DFT results

compound & space group & method & result \\
\hline
Pb2FeBiO6 & Fm-3m & DFT-r2SCAN & unit cell volume 541.2 Å³; number of formula units Z 4; volume per atom 13.53 Å³ \\
In$_{3}$Al$_{3}$SbAs$_{4}$P & Cm & RPBE & unit cell volume 672.2 Å³; number of formula units Z 2 \\
CoFeSi$_{2}$ & P4/mmm & DFT-PBEsol & unit cell volume (Z = 1) 41.34 Å³; volume per atom 10.34 Å³ \\
Ni$_{3}$Pt$_{4}$Fe & P4mm & DFT-PBE & unit cell volume 108.7 Å³; number of atoms in the cell 8 \\
K3AgO & Pm-3m & DFT-HSE06 & unit cell volume 152.4 Å³; number of atoms in the cell 5 \\
TlGdS$_{2}$ & R$\bar{3}$m & MACE-MPA-0 (machine-learned potential) & unit cell volume (hexagonal axes) 324.5 Å³; number of formula units Z 3 \\
Cd4Hg3S6Se & R3m & DFT-PBEsol & unit cell volume (hexagonal axes) 1069 Å³; number of formula units Z 3 \\
NaHF$_{2}$ & R$\bar{3}$m & MACE-MPA-0 (machine-learned potential) & unit cell volume (hexagonal axes) 152.2 Å³; number of formula units Z 3; volume per atom 12.68 Å³ \\
ZnMgSSe & Pmm2 & DFT-PBEsol & unit cell volume (4 atoms) 89.70 Å³; volume per atom 22.42 Å³ \\
In$_{3}$Nb$_{4}$Y$_{2}$C$_{3}$ & C2/c & DFT-r2SCAN & unit cell volume (Z = 4) 842.4 Å³ \\
Au5Sn & R32 & MACE-MPA-0 (machine-learned potential) & unit cell volume (hexagonal axes, Z = 3) 342.1 Å³; volume per atom 19.01 Å³ \\
Sr2Ca2Al6O13 & Fmm2 & rigid-ion Morse (force field) & unit cell volume 1411 Å³; number of atoms in the cell 92 \\
Ra$_{2}$SH$_{2}$ & I4/mmm & DFT-PBEsol & unit cell volume (Z = 2) 239.5 Å³ \\
PbBO$_{3}$ & R$\bar{3}$ & DFT-r2SCAN & unit cell volume (hexagonal axes) 385.2 Å³; number of atoms in the cell 30; volume per atom 12.84 Å³ \\
In$_{2}$Ag$_{3}$Y & P$\bar{3}$m1 & DFT-r2SCAN & unit cell volume (6 atoms) 127.4 Å³; volume per atom 21.24 Å³ \\
InSe & C2/m & vdW-DF-C09 & unit cell volume 236.6 Å³; number of formula units Z 4; volume per atom 29.58 Å³ \\
AlGa$_{3}$BAs$_{5}$ & Imm2 & DFT-r2SCAN & unit cell volume 417.2 Å³; number of atoms in the cell 20; volume per atom 20.86 Å³ \\
Se4S & C2 & DFT-r2SCAN & unit cell volume (30 atoms) 866.7 Å³; volume per atom 28.89 Å³ \\
LaCo4Ge6 & I-42m & DFT-r2SCAN & unit cell volume 342.3 Å³; number of atoms in the cell 22; volume per atom 15.56 Å³ \\
L12 Ag3Au & Pm-3m & WC & unit cell volume 67.05 Å³; number of atoms in the cell 4; volume per atom 16.76 Å³ \\
Tl$_{5}$Br$_{2}$Cl$_{3}$ & C2/m & r2SCAN+rVV10 & unit cell volume 666.8 Å³; number of atoms in the cell 20; volume per atom 33.34 Å³ \\
Zn4SeS3 & P-43m & DFT-HSE06 & unit cell volume (8 atoms) 165.8 Å³ \\
GaZnMn$_{2}$ & I4/mmm & DFT-r2SCAN & unit cell volume (8 atoms) 112.4 Å³ \\
NbTaC & P3m1 & DFT-PBEsol & unit cell volume (Z = 1) 41.16 Å³ \\